Calculated properties

According to DFT-r2SCAN, orthorhombic Ti2TaAl in Cmcm, #63 has a NN Ti–Ta separation of 2.75 Å and a NN Ti–Al separation of 2.77 Å.
According to r²SCAN shifted to the HSE06 gap, orthorhombic Li2CaNb2O7 in Imm2, #44 has a refractive index in the long-wavelength limit of 2.06, an electronic contribution to the dielectric constant of 4.25, an index of refraction at 589 nm of 2.12, a birefringence Δn at long wavelengths of 0.065, an optical birefringence at 589 nm of 0.070 and a V-number of 27.
At the r²SCAN+U level, monoclinic Ca5VO6 in C2/m, #12 shows a root-mean-square displacement of Ca along one axis at 0 K of 0.044 Å, a root-mean-square displacement of V along one axis at 0 K of 0.041 Å and a root-mean-square displacement of O along one axis at 0 K of 0.056 Å.
At the DFT-PBEsol level, CaC2 in I4/mmm (+4.5% biaxial strain in the (001) plane, other dimensions held) shows an electron effective mass m* of 0.46 mₑ.
At the DFT-r2SCAN level, orthorhombic CaYAu4 in Amm2, #38 shows a zz component of the Ca electric-field-gradient tensor in its principal axis system of 0.67 ×10²¹ V/m², a η of the EFG at Ca of 0.03, an absolute value of the nuclear quadrupole coupling constant of calcium of 0.656 MHz, a highest pure quadrupole resonance frequency of calcium of 0.141 MHz, a zz component of the Y electric-field-gradient tensor in its principal axis system of 1.07 ×10²¹ V/m² and a η of the EFG at Y of 0.93.
At the r²SCAN with HSE06 band edges level, an O-on-F substitution in rhombohedral AlF3 shows a (+1/0) donor level above the valence band of 1.89 eV, a (+1/0) donor level below the conduction band of 8.62 eV, a (0/-1) acceptor level above the valence band of 5.23 eV and a (0/-1) acceptor level below the conduction band of 5.28 eV.
According to r²SCAN+rVV10, rhombohedral CoC34O4 in R-3m, #166 has a zz component of the Co electric-field-gradient tensor in its principal axis system of 17.4 ×10²¹ V/m², a η of the EFG at Co of 0.00, an absolute value of the nuclear quadrupole coupling constant of cobalt of 177 MHz and a highest pure quadrupole resonance frequency of cobalt of 37.8 MHz.
At the DFT-r2SCAN level, tetragonal Ti4CoZn in P4/mmm, #123 shows an ε_2^inter(3 eV) of 15 and an ε_2^inter(5 eV) of 7.2.
At the DFT-r2SCAN level, orthorhombic SrAl4O7 in Pmn2_1, #31 shows a shear modulus G of 34.4 GPa, an E-modulus of 81.6 GPa, a Poisson ratio (ν) of 0.19, a calculated density of 3.20 g cm⁻³, a bulk modulus (K) of 43.4 GPa and a universal anisotropy index A^U of 0.41. Experiment gives SrAl4O7 (β, orthorhombic, Cmme) a density of 4.84 g/cm³ (single crystal, X-ray density, phase prepared at high pressure).
At the r²SCAN+U level, orthorhombic UZr2F11 in Ibam, #72 shows an electron effective mass along a of 2.0 mₑ and a m_e* along b of 2.5 mₑ.
At the r²SCAN+rVV10 and r²SCAN level, Te2SO7 in Pmn21 shows a second-order elastic constant C44 of 28.1 GPa, a second-order elastic constant C55 of 28.3 GPa and a second-order elastic constant C66 of 24.0 GPa.
At the r²SCAN+rVV10 level, monoclinic Ra2Cu2PaSe5 in C2/m, #12 shows a mean atomic volume of 27 Å3/atom.
According to HSE06 + SOC, p-type carriers in cubic YRh3C in Pm-3m, #221 has a maximum power factor divided by relaxation time at 300 K of 4.3 ×10¹⁰ W/(m K² s), a maximum power factor divided by relaxation time at 600 K of 12 ×10¹⁰ W/(m K² s) and a maximum power factor divided by relaxation time at 900 K of 20 ×10¹⁰ W/(m K² s).
At the DFT-r2SCAN level, tetragonal MgScON in P4/mmm, #123 shows an α_e of 1.02, an E_b (electron polaron) of 89 meV, a polaronic electron mass of 0.38 mₑ, a Fröhlich electron-phonon coupling parameter for holes of 1.14, a polaronic binding energy of a hole of 99 meV and a polaron mass for holes of 0.51 mₑ.
According to r²SCAN+rVV10, cubic scandium monoselenide (100)/hexagonal Ti2AlN (0001) has a work of separation per unit area of 2.41 J/m^2, a shortest interatomic distance across the interface of 2.52 Å and an interfacial contact potential of -1.76 eV.
At the DFT-r2SCAN level, tetragonal Hf4Ni3Al16 in P4/mmm, #123 shows a Hf-5d N(E_F) per eV per Hf atom of 0.74, a Ni-3d N(E_F) per eV per Ni atom of 0.34 and an Al-3p N(E_F) per eV per Al atom of 0.19.